Crystal & Space group & System & Method & Remark & Result \\
\hline
TcCuCsBr6 & P312 & - & HSE06 & - & theoretical minimum direct band gap 1.44 eV \\
R-3m Ba3Nb2O8(0001) on P63/mmc WSe2(0001) & - & - & r2SCAN+rVV10 & - & work of separation 0.326 J/m²; minimum interfacial distance 3.56 Å; interface dipole (ID) -0.457 eV \\
Sr8Ga16S31 & P1 & - & HSE06 & - & theoretical band gap Eg 2.80 eV \\
P-4m2 AlGaAs2(100) [zincblende (110)] on F-43m InP(110) & - & - & r2SCAN+rVV10 with dielectric-dependent hybrid r2SCAN band edges & not checked against measurements & valence band offset Ev(AlGaAs2) − Ev(InP) 0.11 eV; conduction band offset Ec(AlGaAs2) − Ec(InP) 0.43 eV \\
stillwellite-type BaBAsO5 & - & 300 K & r2SCAN & - & heat capacity at constant volume (Cv) 2.02 MJ/(m³ K) \\
Ca2RhIr3Sb4 & P-4m2 & - & r2SCAN & - & maximum ρλ over the transport axes 101 ×10⁻¹⁶ Ω m²; spin polarization of the current 4 % \\
1L MoTe2/Rh(111) & - & - & r2SCAN+rVV10 & - & unrelaxed W_sep 1.693 J/m²; interfacial separation d_int 2.404 Å; contact work function 5.243 eV; vacuum level with the sheet relative to that without it -0.830 eV \\
GaBa2GeN & P21/m & Si substituting for Ga & r2SCAN+rVV10 with HSE06 band edges & further charges may be stable & (0/+1) donor level above the valence band 0.37 eV; (0/+1) donor level below the conduction band 0.01 eV \\
Al3PdRhNiZr3 & P-6 & - & r2SCAN & - & high-energy cut-off of the phonon spectrum 42 meV \\
Mo3TaCN & Imm2 & - & PBEsol & - & bulk elastic modulus 291 GPa \\
3R-WS2 & - & - & HSE06+SOC & - & intrinsic conductivity normalised by the relaxation time τ at 900 K 0.00097 ×10¹⁸ per Ω m s \\
YZnGa6 & Cmmm & - & r2SCAN & - & mass density 6.40 g/cm3 \\